1. crystalline Au3Cu electrode on alumina: r²SCAN with HSE06 band edges (remark: a learned potential made the glass; doubtful) p-SBH 3.482 eV
2. largely disordered AlPd electrode on alumina, interfacial oxygen 7 nm⁻²: r²SCAN with HSE06 band edges (remark: a learned potential made the glass; doubtful) p-SBH 4.056 eV
3. crystalline Nb3Ti electrode on alumina, interfacial oxygen 7 nm⁻²: r²SCAN with HSE06 band edges (remark: a learned potential made the glass; doubtful) p-SBH 4.012 eV
4. Hf3Ag electrode on zirconia: r²SCAN with HSE06 band edges (remark: a learned potential made the glass; doubtful) p-SBH 4.19 eV
5. largely disordered strontium electrode on hafnium silicate, interfacial oxygen 7 nm⁻²: r²SCAN with HSE06 band edges (remark: a learned potential made the glass; doubtful) p-SBH 5.042 eV
6. Re3Os electrode on zirconia: r²SCAN with HSE06 band edges (remark: a learned potential made the glass; doubtful) p-SBH 3.556 eV
7. crystalline Ag on amorphous HfO2 with 7 O/nm² between them: r²SCAN with HSE06 band edges (remark: a learned potential made the glass; doubtful) p-SBH 1.60 eV
8. Co3Rh on amorphous ZrO2: r²SCAN with HSE06 band edges (remark: a learned potential made the glass; doubtful) p-SBH 3.433 eV
9. largely disordered AuCr electrode on alumina: r²SCAN with HSE06 band edges (remark: a learned potential made the glass; doubtful) p-SBH 4.19 eV
10. Ir3Si4(100) (Pnma) on a thallium bromide (100) (Pm-3m) substrate: r²SCAN+rVV10 with HSE06 band edges (remark: this method failed a lab check: a barrier's change between two metals on one substrate) p-SBH 1.69 eV
11. largely disordered Ir3Pb electrode on zirconia, interfacial oxygen 4.5 nm⁻²: r²SCAN with HSE06 band edges (remark: a learned potential made the glass; doubtful) p-SBH 2.671 eV
12. titanium ditelluride (0001) (P-3m1) on a lead selenide (111) (Fm-3m) substrate: r²SCAN+rVV10 with HSE06 band edges (remark: this method failed a lab check: a barrier's change between two metals on one substrate) p-SBH -0.208 eV
13. Al3Ru electrode on hafnium silicate: r²SCAN with HSE06 band edges (remark: a learned potential made the glass; doubtful) p-SBH 4.827 eV
14. largely disordered Sc3Nb electrode on zirconia, interfacial oxygen 7 nm⁻²: r²SCAN with HSE06 band edges (remark: a learned potential made the glass; doubtful) p-SBH 4.434 eV
15. Hf0.5Ti0.5O1.71N0.19/4H-SiC: r²SCAN with hybrid band edges (remark: a learned potential made the glass) valence-edge offset (barrier for holes) 1.44 eV
16. amorphous Ga0.8Al0.2O1.09N0.27 on 4H-SiC: r²SCAN with hybrid band edges (remark: a learned potential made the glass) valence-edge offset (barrier for holes) 2.001 eV
17. crystalline tungsten carbide electrode on alumina, interfacial oxygen 2 nm⁻²: r²SCAN with HSE06 band edges (remark: a learned potential made the glass; doubtful) p-SBH 3.135 eV
18. crystalline CrNi electrode on zirconia, interfacial oxygen 2 nm⁻²: r²SCAN with HSE06 band edges (remark: a learned potential made the glass; doubtful) p-SBH 3.502 eV
19. calcium titanate/gallium nitride: r²SCAN with hybrid band edges (remark: a learned potential made the glass) valence-edge offset (barrier for holes) 1.205 eV
20. largely disordered VZr electrode on alumina, interfacial oxygen 7 nm⁻²: r²SCAN with HSE06 band edges (remark: a learned potential made the glass; doubtful) p-SBH 4.718 eV
21. thallium electrode on alumina: r²SCAN with HSE06 band edges (remark: a learned potential made the glass; doubtful) p-SBH 4.592 eV
22. crystalline W3MoC4 electrode on zirconia: r²SCAN with HSE06 band edges (remark: a learned potential made the glass; doubtful) p-SBH 3.816 eV
23. crystalline Ir3Zr electrode on zirconia, interfacial oxygen 4.5 nm⁻²: r²SCAN with HSE06 band edges (remark: a learned potential made the glass; doubtful) p-SBH 3.255 eV
24. MoNi on amorphous ZrO2: r²SCAN with HSE06 band edges (remark: a learned potential made the glass; doubtful) p-SBH 3.705 eV
25. amorphous Sn0.9Al0.1O1.95 on GaN: r²SCAN with hybrid band edges (remark: a learned potential made the glass) valence-edge offset (barrier for holes) 0.976 eV
26. crystalline Nb3Ni electrode on zirconia, interfacial oxygen 7 nm⁻²: r²SCAN with HSE06 band edges (remark: a learned potential made the glass; doubtful) p-SBH 4.101 eV
27. crystalline Ni3Os electrode on zirconia: r²SCAN with HSE06 band edges (remark: a learned potential made the glass; doubtful) p-SBH 3.134 eV
28. largely disordered barium electrode on alumina, interfacial oxygen 2 nm⁻²: r²SCAN with HSE06 band edges (remark: a learned potential made the glass; doubtful) p-SBH 5.278 eV
29. crystalline Cr3Pt electrode on hafnium oxide: r²SCAN with HSE06 band edges (remark: a learned potential made the glass; doubtful) p-SBH 3.709 eV
30. crystalline Ti3ZrC4 electrode on zirconia, interfacial oxygen 2 nm⁻²: r²SCAN with HSE06 band edges (remark: a learned potential made the glass; doubtful) p-SBH 4.272 eV
31. crystalline AuIr electrode on alumina: r²SCAN with HSE06 band edges (remark: a learned potential made the glass; doubtful) p-SBH 3.166 eV
32. monolayer bismuth oxyiodide on a vanadium disulfide electrode: r²SCAN+rVV10 with HSE06 band edges (remark: this method failed a lab check: a barrier's change between two contacts, against spectra) p-SBH 1.26 eV